Computed values

When tetragonal ZnPt4Sr2Si3 (No. 115) is calculated with DFT-r2SCAN, the γ_min for Γ-point modes with ω > 50 cm⁻¹ is 0.71, the Gruneisen parameter of the highest-frequency Gamma-point phonon is 1.55, the dω/dP of the highest-frequency Γ-point mode is 4.11 cm⁻¹ per GPa, the highest zone-centre vibrational wavenumber excluding the longitudinal-optical (LO) shift is 331 cm^-1, the pressure-induced shift rate of the highest-frequency Raman peak is 4.11 cm⁻¹ per GPa and the bulk modulus B under hydrostatic conditions is 125 GPa.